DFT results

1. Al4As3In2N3 in P3m1: PET-OMat-S (machine-learned potential) unit cell volume 218.4 Å³, number of atoms in the cell 12
2. MnFeNi intermetallic in Imm2: SevenNet-0 (machine-learned potential) unit cell volume 66.26 Å³, number of formula units Z 2
3. Pd2BiTe in P-6m2: r2SCAN unit cell volume 88.76 Å³, number of atoms in the cell 4, volume per atom 22.19 Å³
4. AgInS2 (silver indium sulfide) in C2/m: PBEsol unit cell volume 188.6 Å³, number of formula units Z 2, volume per atom 23.57 Å³
5. BeSSe4Zn4 in R3m: PBEsol unit cell volume (hexagonal axes, 30 atoms) 618.4 Å³
6. Zr3Cu4Zn intermetallic in Im-3m: r2SCAN unit cell volume (16 atoms) 261.6 Å³
7. Ni2PdCuIn8 intermetallic in P422: PET-OMat-S (machine-learned potential) unit cell volume (12 atoms) 235.9 Å³
8. NaRa4Sb3O12 in Im-3m: r2SCAN unit cell volume 597.2 Å³, number of formula units Z 2, volume per atom 14.93 Å³